Computed values

When Ba2PdAu3Sb4 [P-4m2, tetragonal] is calculated with r²SCAN+rVV10, the unit cell volume (Z = 1) is 258.1 Å³. When Mn2Co3Pt [Cmmm, orthorhombic] is calculated with PBEsol, the unit cell volume is 141.1 Å³ and the number of formula units Z is 2. We ran PET-OMat-S (machine-learned potential) on Ca3Ag3PSb2 [P-62m, hexagonal] and found that its unit cell volume is 214.2 Å³ and its number of atoms in the cell is 9. When Ta3Ge2Si4 [C222, orthorhombic] is calculated with PET-OMat-S (machine-learned potential), the unit cell volume (18 atoms) is 275.1 Å³ and the volume per atom is 15.28 Å³. We ran r2SCAN on Ba2SmMgN3 [Pnma, orthorhombic] and found that its unit cell volume (28 atoms) is 539.8 Å³. We ran r2SCAN on Ca3Cu4MgN4 [P-4m2, tetragonal] and found that its unit cell volume (12 atoms) is 172.1 Å³. We ran r2SCAN on FeNbMoO7 [R3, rhombohedral] and found that its unit cell volume (hexagonal axes) is 587.1 Å³ and its number of formula units Z is 3. When LaCu2Ag [R-3m] is calculated with r2SCAN, the unit cell volume (hexagonal axes) is 242.8 Å³ and the number of formula units Z is 3. When ordered Ge0.4Si0.6 [Imm2, orthorhombic] is calculated with LDA, the unit cell volume is 417.1 Å³, the number of atoms in the cell is 20 and the volume per atom is 20.85 Å³. We ran optB88-vdW on ScAg2In4 [P4/mmm, tetragonal] and found that its unit cell volume is 158.2 Å³ and its number of formula units Z is 1. When Au8In2Si [Cm, monoclinic] is calculated with r2SCAN, the unit cell volume (Z = 2) is 418.9 Å³. When MgZnAl4O8 [F-43m, cubic] is calculated with CHGNet 0.3.0 (machine-learned potential), the unit cell volume is 545.6 Å³ and the number of formula units Z is 4.